DFT (r2SCAN) predicts that Hf2HgI2Br2 in C2/m has a unit cell volume of 455.0 Å³ and a number of formula units Z of 2.
DFT (r2SCAN) predicts that trigonal sodium lithium magnesium selenide NaLiMgSe2 in P3m1, No. 156 has a volume of the unit cell of 110.8 Å³ and a number of formula units Z of 1.